Compound, Symmetry, System, Theory, Remark, Result
orthorhombic Na3AgS2, "Ibam, no. 72", -, r2SCAN meta-GGA, -, splitting of the top two valence bands 0.03 eV
hexagonal Zr3Mo3Ge2Si, "P-62m, no. 189", -, r2SCAN meta-GGA, -, E_f -0.6 eV/atom
AlAsO4, P3121, -, r2SCAN meta-GGA, -, phonon-induced slope of Eg(T) at 300 K without thermal expansion -1.14 meV/K; constant-volume zero-point band-gap renormalisation -696 meV; vibrational correction to the static bandgap at 300 K without lattice expansion -908 meV
rhombohedral Li3CuCl4, "R3m, no. 160", -, r2SCAN meta-GGA, without LO-TO splitting, highest optical phonon frequency at Γ 417 cm^-1
cubic Ra2ScPuO6, "Fm-3m, no. 225", -, r2SCAN shifted to the HSE06 gap, -, long-wavelength refractive index 2.08; high-frequency dielectric constant ε∞ 4.33; n(589 nm) 2.13; Abbe value 24; photon energy at which the direct absorption coefficient reaches 1 μm⁻¹ 2.86 eV; calculated absorption onset relative to the band gap 0.03 eV
matlockite-type strontium fluorobromide, -, positive charge carriers (holes), HSE06 + SOC, -, thermopower at 300 K for a doping level of 1e+18 cm⁻³ 613 uV/K; thermopower at 300 K for a doping level of 1e+19 cm⁻³ 415 uV/K; thermopower at 300 K for a doping level of 1e+20 cm⁻³ 226 uV/K; thermopower at 300 K for a doping level of 1e+21 cm⁻³ 94 uV/K
trigonal AcScTeO6, "P312, no. 149", -2% uniaxial strain along [0001], GGA-PBEsol, -, lowest zone-center optical phonon frequency (negative if imaginary) 81.16 cm^-1
tetragonal SrCa8, "I4/mmm, no. 139", -, r2SCAN meta-GGA, -, elastic stiffness C11 33.2 GPa; elastic stiffness C12 3.0 GPa; elastic stiffness C13 15.0 GPa; elastic stiffness C33 21.4 GPa; elastic stiffness C44 15.9 GPa; elastic stiffness C66 3.9 GPa
monoclinic MgGaF5, "C2/c, no. 15", -1.2% biaxial strain in the (100) plane, GGA-PBEsol, -, me* 0.55 mₑ
tetragonal K2Yb2BiAs, "P4mm, no. 99", -, r2SCAN+rVV10, -, Vzz at the Bi nucleus 17.4 ×10²¹ V/m²; electric field gradient asymmetry η at the bismuth nucleus 0.00; absolute value of eQV_zz/h at the bismuth nucleus 177 MHz; highest pure quadrupole resonance frequency of bismuth 29.6 MHz; Vzz at the As nucleus 2.88 ×10²¹ V/m²; electric field gradient asymmetry η at the arsenic nucleus 0.00
orthorhombic Ag2TeS, "Cmc2_1, no. 36", -, HSE06 + SOC, -, thermoelectric power of the undoped crystal at 300 K -30 uV/K; thermoelectric power of the undoped crystal at 600 K -47 uV/K; thermoelectric power of the undoped crystal at 900 K -54 uV/K
monoclinic Cr3(P2O7)2, "P2_1/c, no. 14", -, r2SCAN+U, -, calculated band gap Eg 0.0 eV
hexagonal gadolinium dichloride, "P6_3/mmc, no. 194", -, r2SCAN+rVV10, the magnetic order is undecided, largest atomic magnetic moment 7.30 μ_B; saturation magnetization 1.20 T; energy advantage of parallel spin alignment over the best alternative arrangement 0.0 meV per magnetic atom
SrCaTe2, P63/mmc, -, HSE06 hybrid DFT, -, calculated minimum direct band gap 2.94 eV; calculated fundamental gap including spin–orbit effects 2.01 eV; calculated smallest same-k valence-to-conduction gap with SOC 2.81 eV
F-43m GaAs(110) on I4/mmm Dy2O2Te(103), -, -, r2SCAN+rVV10, -, work per unit area to separate the interface into two free surfaces 0.631 J/m2; shortest interatomic distance across the interface 1.99 Å; interface dipole (ID) 0.793 eV
orthorhombic ScYPt2, "Amm2, no. 38", -, r2SCAN meta-GGA, -, V/N 20 A^3/atom
Mn2FeZnN, P4/mmm, -, r2SCAN meta-GGA, -, density 6.88 g/cm3; decomposition energy ΔEd (compound minus competing phases) 44 meV/atom; cohesion energy 3.76 eV/atom; DOS at EF 0.21 per eV per atom
monoclinic NaCoMnSe3, "P2_1/m, no. 11", -, HSE06 hybrid DFT, -, calculated minimum direct band gap 1.09 eV
Mg25Sn2Te27, R3m, far pair, GGA-PBEsol, -, E_int of the pair (< 0 for attraction) -0.045 eV
monoclinic Tl2PbZrS4, "C2/c, no. 15", at 300 K, r2SCAN+rVV10, -, third-order anharmonic force in classically sampled thermal configurations as a percent of the harmonic force 21; percentage contribution of four-phonon processes to the scattering of heat-carrying phonons 18; wave-like tunneling share of κL in percent 22
tetragonal SrPt2Ge2, "P4/nmm, no. 129", -, r2SCAN meta-GGA, -, Vzz at the Sr nucleus 0.97 ×10²¹ V/m²; electric field gradient asymmetry η at the strontium nucleus 0.00; absolute value of eQV_zz/h at the strontium nucleus 7.16 MHz; highest pure quadrupole resonance frequency of strontium 1.19 MHz
tetragonal MnFe2Ir, "P4/mmm, no. 123", -, r2SCAN meta-GGA, -, Mn 3d electron count per atom (filled states) 5.5; centre of gravity of the occupied Mn 3d states with respect to the Fermi energy -3.55 eV; Fe 3d electron count per atom (filled states) 6.7; centre of gravity of the occupied Fe 3d states with respect to the Fermi energy -2.95 eV; Ir 5d electron count per atom (filled states) 8.2; centre of gravity of the occupied Ir 5d states with respect to the Fermi energy -3.44 eV
In4GeSb2Te, I-42m, -, HSE06 + SOC, -, thermoelectric power of the undoped crystal at 300 K -317 uV/K; thermoelectric power of the undoped crystal at 600 K -165 uV/K; thermoelectric power of the undoped crystal at 900 K -121 uV/K
orthorhombic Ba3CeS7, "Imm2, no. 44", -, r2SCAN+rVV10, -, compression modulus 49 GPa
monoclinic Ag7TeSe3, "Cm, no. 8", -, r2SCAN meta-GGA, -, E_f -0.1 eV/atom
orthorhombic Y5Sn11, "Immm, no. 71", -, r2SCAN meta-GGA, -, imaginary dielectric function ε2 (interband only) at 0.5 eV 93; imaginary dielectric function ε2 (interband only) at 0.75 eV 62; imaginary dielectric function ε2 (interband only) at 1 eV 45; imaginary dielectric function ε2 (interband only) at 1.25 eV 36; imaginary dielectric function ε2 (interband only) at 1.5 eV 32; imaginary dielectric function ε2 (interband only) at 2 eV 22
HgCdS2, R3m, -, r2SCAN meta-GGA, -, r²SCAN bandgap excluding SOC 0.54 eV
tetragonal Ga5P2As3, "I-4m2, no. 119", on the lattice of In5P2As3, GFN1-xTB (tight binding), without LO-TO splitting, highest optical phonon frequency at Γ 259 cm^-1
trigonal NbMo3Se6Te2, "P3m1, no. 156", +1.6% biaxial strain in the (0001) plane, r2SCAN+D3(BJ), "doubtful: the average over energy may be far from the value at the Fermi level itself, and can even change the other way", DOS within ~0.4 eV of EF 0.238 states/eV per atom
CuAlBr₄ (copper(I) tetrabromoaluminate), "P4̄2c, No. 112", Tm atom occupying a Cu lattice site, DD-RSH-CAM, 4f levels left out, (2+/+) thermodynamic transition level above the valence band edge 3.19 eV; (2+/+) thermodynamic transition level below the conduction band edge 2.92 eV; (+/0) thermodynamic transition level above the valence band edge 3.44 eV; donor ionization energy (+/0) 2.67 eV; (0/2-) thermodynamic transition level above the valence band edge 5.10 eV; (0/2-) thermodynamic transition level below the conduction band edge 1.02 eV
Y3NiAl3Si2, P-62m, -, r2SCAN meta-GGA, -, rigidity modulus 70.1 GPa; elastic modulus 170 GPa; negative ratio of transverse to axial strain 0.21; density 4.54 g/cm3; K 97.6 GPa; AU 0.52
tetragonal CaPdAu6, "P4/mmm, no. 123", -, r2SCAN meta-GGA, -, CIELAB lightness L* 79; a* (CIELAB colour) 4; CIE 1976 b* coordinate 4; chroma (C*ab) 6